Computed values

At the HSE12+SOC level, SnNiAu2 (space group R3m) shows a mean density of states in a window of roughly ±0.2 eV centred on EF of 0.344 states/eV per atom and an average electron speed at the Fermi level of 9.254 10⁵ m/s.

According to vdW-DF2, Co3Ru (space group P4/mmm) (in the unit cell of MnCo3) has a mean density of states in a window of roughly ±0.2 eV centred on EF of 1.675 states/eV per atom, a spin polarization near EF of -42.14 % and a maximum atom-resolved spin moment of 1.697 μ_B.

At the DFT-HSE06 level, AuCrSc2C (space group P4/mmm) (4 GPa) shows a mean density of states in a window of roughly ±0.2 eV centred on EF of 0.317 states/eV per atom, a spin polarization near EF of 0.83 % and a maximum atom-resolved spin moment of 2.580 μ_B.

According to GAM, In2Ni3Se2 (space group R-3m) (16 GPa) has a mean density of states in a window of roughly ±0.2 eV centred on EF of 0.454 states/eV per atom.